Computed values

We ran r2SCAN+rVV10 on a trigonal Si3N4(10-10)/cubic Ir(100) stack, which rearranged (remark: an idealized interface; this method failed its lab check) and found that its inverse interfacial capacitance density in the optical limit is -2.0 m²/F and its EOT adder in the frozen-ion approximation is -0.7 angstrom.
When an orthorhombic YF3(101)/cubic NiAl(111) stack is calculated with r2SCAN+rVV10 (remark: an idealized interface; this method failed its lab check), the inverse interfacial capacitance density in the optical limit is 0.7 m²/F and the EOT adder in the frozen-ion approximation is 0.2 angstrom.
We ran r2SCAN+rVV10 on a perovskite YScO3(001)/orthorhombic SrRuO3(100) stack (remark: an idealized interface; this method failed its lab check) and found that its inverse interfacial capacitance density in the optical limit is 2.3 m²/F and its EOT adder in the frozen-ion approximation is 0.8 angstrom.
We ran r2SCAN+rVV10 on a c-BN(110)/cubic TiN(100) stack (remark: carriers leaked into the film; an idealized interface; this method failed its lab check) and found that its inverse interfacial capacitance density in the optical limit is -0.9 m²/F and its EOT adder in the frozen-ion approximation is -0.3 angstrom.
We ran r2SCAN+rVV10 on Cm ScAl3N4(010) on Fm-3m Al(111) (remark: an idealized interface; this method failed its lab check) and found that its inverse interfacial capacitance density in the optical limit is -0.4 m²/F and its EOT adder in the frozen-ion approximation is -0.2 angstrom.